Computed values

We ran PBEsol on MoN8Nb7 (Pmmm) and found that its unit cell volume is 166.7 Å³ and its number of atoms in the cell is 16.
We ran HISS on Ba2CuHg (R3m) and found that its unit-cell volume (hexagonal axes, 12 atoms) is 503.0 Å³.
When NbO6Sr2Zr (I4/m) is calculated with MACE-MPA-0 (machine-learned potential), the unit cell volume (20 atoms) is 279.1 Å³.
We ran r2SCAN on AgLaSe2 (P212121) and found that its cell volume V (16 atoms) is 444.1 Å³.
When CHfN3Zr3 (P4mm) is calculated with MACE-MPA-0 (machine-learned potential), the unit cell volume is 98.05 Å³, the number of formula units Z is 1 and the volume per atom is 12.26 Å³.
When Al4AsN3 (Cm) is calculated with r2SCAN, the conventional cell volume is 207.9 Å³ and the number of atoms in the cell is 16.
We ran PBEsol on Os7Re (P-6m2) and found that its conventional cell volume (8 atoms) is 111.8 Å³ and its volume per atom is 13.97 Å³.
We ran r2SCAN on Ra2SrTi3O9 (Cmm2) and found that its unit cell volume is 396.0 Å³ and its number of atoms in the cell is 30.
We ran HSE06 on Sr2Bi2O2S3 (C2/m) and found that its unit-cell volume (18 atoms) is 411.8 Å³ and its volume per atom is 22.88 Å³.
We ran vdW-DF2 on CsCl-type BrCs and found that its cell volume V is 85.64 Å³ and its number of formula units Z is 1.
When SrZnWO5 (C2/c) is calculated with HISS, the cell volume V is 432.7 Å³ and the number of formula units Z is 4.
We ran PBEsol on θ-Al2O3 and found that its volume of the conventional unit cell is 189.4 Å³ and its number of atoms in the cell is 20.
We ran r²SCAN+rVV10 on As4Te3S (C2/c) and found that its unit-cell volume (32 atoms) is 957.4 Å³.
When Cu3SbSe4 (I-42m) is calculated with revPBE+D3, the cell volume V (16 atoms) is 350.7 Å³.
When Ge4HfV4Zr3 (I4mm) is calculated with HSE12, the volume of the conventional unit cell (24 atoms) is 396.9 Å³ and the volume per atom is 16.54 Å³.
We ran WC on Ag4F5Li (R-3m) and found that its cell volume (hexagonal axes, Z = 3) is 385.0 Å³.
When MgPb4S2Se4Sn (P2/m) is calculated with PBE, the unit cell volume (12 atoms) is 326.4 Å³ and the volume per atom is 27.20 Å³.
When NbP (I41md) is calculated with PBE, the volume of the conventional unit cell (Z = 4) is 127.7 Å³.
When AgBiO2 (C2/m) is calculated with PBEsol, the unit cell volume (16 atoms) is 287.7 Å³.
When Al2S2Se (Imm2) is calculated with LDA, the cell volume V (Z = 2) is 214.7 Å³.
We ran vdW-DF-cx on Cu2GaTi (P4/mmm) and found that its unit-cell volume (4 atoms) is 53.88 Å³.
When chalcopyrite AgAlTe2 is calculated with PET-MAD-S 1.6+D3(BJ) (machine-learned potential), the cell volume (16 atoms) is 482.0 Å³.
We ran SevenNet-l3i5 (machine-learned potential) on FeMn2Ni2Pd (P4mm) and found that its unit cell volume is 78.97 Å³ and its number of atoms in the cell is 6.
When La2CuGaAl6 (P4mm) is calculated with r2SCAN, the cell volume V is 201.0 Å³ and the number of formula units Z is 1.
When AgBaSb (P63/mmc) is calculated with HSEsol, the cell volume (Z = 2) is 183.8 Å³ and the volume per atom is 30.63 Å³.
We ran PW91 on CdHg4S5 (I-4m2) and found that its unit-cell volume is 537.7 Å³ and its number of atoms in the cell is 20.
We ran PET-MAD-S 1.6 (machine-learned potential) on In5P2Sb3 (Imm2) and found that its unit cell volume is 618.0 Å³, its number of formula units Z is 2 and its volume per atom is 30.90 Å³.
We ran r2SCAN on EuPdAu4 (R3m) and found that its unit cell volume (hexagonal axes) is 352.4 Å³ and its number of formula units Z is 3.
We ran MACE-MPA-0 (machine-learned potential) on SnSrZn (P-6m2) and found that its cell volume V is 87.52 Å³ and its number of formula units Z is 1.
We ran r²SCAN+rVV10 on BeCd4Se2Te3 (Cm) and found that its unit-cell volume is 585.4 Å³ and its number of atoms in the cell is 20.
When CoF4Rb (P-62m) is calculated with r²SCAN+U, the unit cell volume (18 atoms) is 282.6 Å³.
We ran r2SCAN on LiNaS (P4/nmm) and found that its unit cell volume (Z = 2) is 103.9 Å³.